| formula | space group | case | theory | result |
|---|---|---|---|---|
| Mo2ReSi (molybdenum rhenium silicide) | P4_2/mmc, no. 131 | (110) surface plane | RPBE | DFT-RPBE adsorption energy Ead of molecularly adsorbed N2 -0.33 eV |
| Ca2CdTeO6 | P2_1/c, no. 14 | - | r2SCAN | ωLO,max 728 cm-1 |